Simulation summary

| Crystal | Symmetry | Theory | Result |
|---|---|---|---|
| cubic SmPt3S4 | Pm-3n | r2SCAN | unit cell volume (16 atoms) 297.9 Å³; volume per atom 18.62 Å³ |
| Ti2CuAl | I4/mmm | PET-OMat-S (machine-learned potential) | unit cell volume 121.6 Å³; number of atoms in the cell 8 |
| tetragonal Eu4PdGe12 | I4/mmm | PBE+U | volume of the conventional unit cell 721.5 Å³; number of atoms in the cell 34; volume per atom 21.22 Å³ |
| Cs2Pt3S2Se2 | Fmm2 | PBEsol | volume of the unit cell (36 atoms) 989.2 Å³ |